With r2SCAN+U, we obtain for Ca$_2$CoIrO$_6$ [P$\bar{1}$, No. 2] a modulus of the Co atomic spin moment with SO coupling of 2.57 μ_B, a modulus of the Ir atomic spin moment with SO coupling of 1.03 μ_B and a modulus of the O atomic spin moment with SO coupling of 0.14 μ_B.
Calculations on a lithium dopant on a cadmium site (LiCd) in wurtz-stannite CCdTS with r2SCAN with HSE06 band edges yield a (-1/0) thermodynamic transition level above the valence band edge of 0.07 eV and a (-1/0) thermodynamic transition level below the conduction band edge of 1.06 eV.